* tetragonal Rh5HfY4 (P4/mmm, no. 123): DFT (r2SCAN) E_above_hull 6 meV/atom, crystal binding energy relative to isolated atoms 5.89 eV/atom, electronic density of states at the Fermi level N(E_F) 0.50 per eV per atom, Sommerfeld parameter γ from the bare DOS at E_F 11.8 mJ/(mol K²), D_calc 8.98 g/cc, E_form (SOC) -0.882 eV/atom
* orthorhombic Sn3NiMn2 (Cmmm, no. 65): DFT (r2SCAN) E_above_hull 50 meV/atom, crystal binding energy relative to isolated atoms 3.55 eV/atom, electronic density of states at the Fermi level N(E_F) 0.55 per eV per atom, Sommerfeld parameter γ from the bare DOS at E_F 7.86 mJ/(mol K²), D_calc 7.61 g/cc, E_form (SOC) -0.065 eV/atom
* tetragonal Al5Ni2IrRu2 (P4mm, no. 99): PBEsol+DMFT Sommerfeld constant 9.61 mJ/(mol K²)
* orthorhombic HfAlCuS4 (Imma, no. 74): DFT (r2SCAN) C_v(50 K) 37.1 J/(mol K), C_v(100 K) 86.1 J/(mol K), C_v(200 K) 138.6 J/(mol K), C_v(298 K) 156.1 J/(mol K), C_v(600 K) 169.4 J/(mol K), C_v(1000 K) 172.9 J/(mol K)
* Hf2ZrTiN4 (R-3m), (11-20) surface, 6.3 Å film: PBEsol+DMFT Sommerfeld constant 12.736 mJ/(mol K²)
* hexagonal PbZnYb (P6_3mc, no. 186): DFT (r2SCAN) E_above_hull 0.0 meV/atom, crystal binding energy relative to isolated atoms 2.58 eV/atom, electronic density of states at the Fermi level N(E_F) 0.25 per eV per atom, Sommerfeld parameter γ from the bare DOS at E_F 1.74 mJ/(mol K²), D_calc 10.26 g/cc, E_form (SOC) -0.480 eV/atom
* rhombohedral ordered CdTe0.75Se0.25 (R3m, no. 160): r2SCAN+rVV10 S_vib at 50 K 21.4 J/(mol K), S_vib at 100 K 44.4 J/(mol K), S_vib at 200 K 75.0 J/(mol K), S_vib at 298 K 94.2 J/(mol K), S_vib at 600 K 128.6 J/(mol K), S_vib at 1000 K 154.0 J/(mol K)
* CaF2-type CoSi2: DFT (r2SCAN) S_vib at 50 K 1.8 J/(mol K), S_vib at 100 K 10.5 J/(mol K), S_vib at 200 K 36.9 J/(mol K), S_vib at 298 K 60.0 J/(mol K), S_vib at 600 K 107.7 J/(mol K), S_vib at 1000 K 144.9 J/(mol K); vs measured: standard entropy 15.3 cal/(mol K) (CaF2 type, 298 K)
* tetragonal SnMoV2 (P4/mmm, no. 123): DFT (r2SCAN) E_above_hull 107 meV/atom, crystal binding energy relative to isolated atoms 4.60 eV/atom, electronic density of states at the Fermi level N(E_F) 0.59 per eV per atom, Sommerfeld parameter γ from the bare DOS at E_F 5.52 mJ/(mol K²), D_calc 8.34 g/cc, E_form (SOC) -0.037 eV/atom
* tetragonal Pd2Ti (I4/mmm, no. 139): PBEsol+DMFT Sommerfeld constant 5.202 mJ/(mol K²)
* tetragonal In5Ir (I4/mcm, no. 140): a learned potential, harmonic, at constant volume, without any electrons' part, on a structure that the potential relaxed and DFT didn't harmonic phonon heat capacity at 298 K calculated with a machine-learned potential 145.8 J/(mol K)
* orthorhombic ordered ZrSn0.5Ge0.5O4 (Cmmm, no. 65): PET-OMAD-S (machine-learned potential) lowest Γ-point phonon frequency excluding acoustic modes (imaginary reported as negative) 82.08 cm-1, directionally averaged linear coefficient of thermal expansion (CTE) at room temperature 4.319 10⁻⁶/K, Gruneisen gamma at room temperature 0.949, Cp (300 K) 114.78 J/(mol K), entropy at 298.15 K 108.36 J/(mol K)
* tetragonal SnAl4Zn3Ba2 (P-4m2, no. 115): DFT (r2SCAN) E_above_hull 59 meV/atom, crystal binding energy relative to isolated atoms 2.91 eV/atom, electronic density of states at the Fermi level N(E_F) 0.37 per eV per atom, Sommerfeld parameter γ from the bare DOS at E_F 8.7 mJ/(mol K²), D_calc 4.97 g/cc, E_form (SOC) -0.297 eV/atom
* cubic BiSnPd4 (F-43m, no. 216), on the lattice of Ag4SnBi: PBEsol+DMFT Sommerfeld constant 25.122 mJ/(mol K²)
* β-Si3N4 (P63/m): DFT (r2SCAN) S_vib at 50 K 0.7 J/(mol K), S_vib at 100 K 6.3 J/(mol K), S_vib at 200 K 30.8 J/(mol K), S_vib at 298 K 60.2 J/(mol K), S_vib at 600 K 143.5 J/(mol K), S_vib at 1000 K 221.2 J/(mol K); vs measured: Si3N4 (phase not stated): standard entropy 64.2 J/(mol K) (298.15 K)
* tetragonal Sn8IrLa2 (P4/mmm, no. 123): DFT (r2SCAN) E_above_hull 59 meV/atom, crystal binding energy relative to isolated atoms 4.19 eV/atom, electronic density of states at the Fermi level N(E_F) 0.30 per eV per atom, Sommerfeld parameter γ from the bare DOS at E_F 7.7 mJ/(mol K²), D_calc 8.31 g/cc, E_form (SOC) -0.448 eV/atom